First-principles data

orthorhombic Sr$_{2}$Si, carriers: both by full matrix elements in PBEsol, on HSE06's bands => electron mobility from full matrix elements 250 cm²/(V s)
chalcopyrite LiGaTe$_{2}$ (I$\bar{4}$2d) by full matrix elements in PBEsol, on HSE06's bands => electron mobility from full matrix elements 35 cm²/(V s)